Computed values

tetragonal LaY<sub>4</sub>LiS<sub>8</sub> in I-4, #82 was studied in HSE06 (remark: doubtful: the cell and its end members may not have kept one structure), where its alloy formation enthalpy from the I-4 parent compounds La<sub>5</sub>LiS<sub>8</sub> and Y<sub>5</sub>LiS<sub>8</sub> equals 11.72 meV per atom.